DFT results

caesium silver antimony chloride double perovskite (space group No. 225), gap: HSE06, wavelength: 589, thickness: 500 / r²SCAN+rVV10 with independent particles and HSE06's gap / electronic contribution to the relative permittivity at the independent-particle level: 4.28